First-principles data

According to r2SCAN+rVV10, MoTe2 monolayer in contact with PdBi2 has an unrelaxed work of separation W_sep of 0.349 J/m^2, an interfacial separation d_int of 3.674 angstrom, a WF of the contact of 3.835 eV and a vacuum level shift on adding the 2D layer of 0.238 eV.
At the r²SCAN level, CoHf4P (P4/mcc, no. 124) (-1.5% uniaxial strain parallel to [001]) (remark: doubtful) shows a strain energy per atom of 2.544 meV atom⁻¹.
According to r2SCAN+rVV10, Cd6Ba11Sb12 (C2/m, no. 12) has an electron occupation of the 5p subshell per antimony atom of 4.7 and a centroid of the occupied Sb 5p PDOS (E_VBM = 0) of -1.67 eV.
According to r2SCAN+rVV10, Ni2Si(001) (Pnma)/Mg2PN3(100) (Cmc2_1) (remark: this method failed a lab check: work of separation) has an interface separation energy of 2.02 J/m^2.
At the r2SCAN+rVV10 level, Pd2S (I-42d) shows a total magnetic moment per atom of 0.0 Bohr magnetons per atom.
According to HISS+SOC, Pb6STe5(10-10) (P-3m1, no. 164) (3.9 Å slab) has a surface ionisation energy of 4.8 eV.
At the GGA-PBEsol level, magnesium indium selenide (I-42m, no. 121) (+0.8% (110) biaxial strain) (remark: without LO-TO splitting) shows a highest Γ-point phonon frequency of 278 cm^-1.
According to vdW-DF3-opt2, Ru substituting for Zr (site 1 of 4) in Zr5Te6 (P-3m1) (1 in 15) (remark: doubtful: it includes the strain energy of another functional's geometry) has an energy of substitution of 3.5 eV.
According to r²SCAN, Al3Co2Fe3 (R3m, no. 160) (pressure: 3 GPa) (remark: doubtful) has a near-Fermi-level density of states (DOS, window half-width ≈ 0.2 eV) of 0.579 states/eV per atom, a DOS spin polarization near EF of -17.47 % and a maximum local spin moment of 2.722 μ_B.
At the r²SCAN level, Ni2LaSi2 (I4/mmm, no. 139) shows an average QTAIM atomic volume of La of 19.9 Å^3, an average QTAIM atomic volume of Ni of 14.2 Å^3 and an average QTAIM atomic volume of Si of 16.6 Å^3.
At the r²SCAN level, Ga3AuMg3Ge2 (P-62m, no. 189) shows an interband ε2 at 0.5 eV of 19, an interband ε2 at 0.75 eV of 28, an interband ε2 at 1 eV of 33, an interband ε2 at 1.25 eV of 29, an interband ε2 at 1.5 eV of 34 and an interband ε2 at 2 eV of 43.
At the r2SCAN+rVV10 level, PdAlTe4 (C2/m) shows a bare conduction-electron plasma energy Ep of 3.70 eV, a lowest unscreened intraband plasma energy over electric-field directions of 2.66 eV, a first (lowest) plasmon energy of 17.27 eV, a localized surface plasmon resonance quality factor −ε1/ε2 at 633 nm of 0.62, an αs (opaque sample) of 38 % and a light transmittance τv of a 10 nm layer of 30 %.
At the r²SCAN level, MgNb2O6 (P21/c) shows a 1D u_rms(Mg) at 0 K of 0.052 angstrom, a 1D u_rms(Nb) at 0 K of 0.033 angstrom and a 1D u_rms(O) at 0 K of 0.054 angstrom.
According to r²SCAN, silica (P-1, no. 2) has an electron occupation of the 3p subshell per silicon atom of 0.9, a centroid of the occupied Si 3p PDOS (E_VBM = 0) of -4.52 eV, an electron occupation of the 2p subshell per oxygen atom of 5.2 and a centroid of the occupied O 2p PDOS (E_VBM = 0) of -2.64 eV.
At the r²SCAN level, Sn3ZnIr2Ba2 (Cm, no. 8) shows an interband ε2 at 3 eV of 9.8 and an interband ε2 at 5 eV of 6.6.
According to r²SCAN, RuMnLiO6 (C2, no. 5) has an energy above the convex hull of 170 meV atom⁻¹, an atomisation energy per atom of 4.46 eV per atom and a density ρ of 4.14 g/cm^3.
According to GAM, Co2CsP2 (I4/mmm, no. 139) (+0.8% uniaxial strain parallel to [001]) has a near-Fermi-level density of states (DOS, window half-width ≈ 0.2 eV) of 0.646 states/eV per atom, a strain energy per atom of 0.155 meV atom⁻¹ and a σ (uniaxial, tension positive) of 0.522 GPa.
At the HSE06 level, rubidium zirconium phosphate (R-3c, no. 167) shows a computed smallest direct gap of 6.35 eV and a computed E_gap with SO coupling of 6.33 eV.
At the HSE06 level, Nb4Al (C2/m, no. 12) shows a bulk modulus of 164 GPa.
According to r²SCAN, Nb2Zr4C3As3 (C2/c, no. 15) has a plasma frequency of 3.06 eV, a root-mean-square Fermi velocity of 4.37 ×10⁵ m/s, a ρλ of 23.5 ×10⁻¹⁶ Ω m², a minimum unscreened plasma frequency of 2.36 eV, a Drude plasma energy (maximum over directions) of 3.36 eV and a resistivity × MFP along the best axis of 19.2 ×10⁻¹⁶ Ω m².
At the r²SCAN level, BaTeS2O8 (C2/m, no. 12) shows a barium electric field gradient (Vzz) of -10.2 ×10²¹ V/m², an asymmetry parameter η of the Ba EFG tensor of 0.84, a magnitude of e²qQ/h at the Ba site of 58.1 MHz, a position of the highest-frequency peak in the barium NQR spectrum of 32.2 MHz, a tellurium electric field gradient (Vzz) of -202 ×10²¹ V/m² and an asymmetry parameter η of the Te EFG tensor of 0.03.
At the r2SCAN+SOC level, calcium sulfite hemihydrate (Ca2(SO3)2·H2O) shows a valence-band spin splitting Δv of 0.00 meV, a valence-band spin-splitting coefficient α of 0.00 eV Å, a conduction-band spin splitting Δc of 0.00 meV and a SOC-induced spin-splitting parameter α (conduction band) of 0.00 eV Å.
According to r²SCAN, NbAu2BaS4 (P1, no. 1) has a total magnetic moment per atom of 0.0 Bohr magnetons per atom.
At the r²SCAN level, Sc6SbS5 (C2/m, no. 12) shows a CIELAB lightness L* of 56, an a* coordinate in CIELAB color space of 17, a CIELAB yellow-blue coordinate b* of -4 and a C* value in CIELAB color space of 17.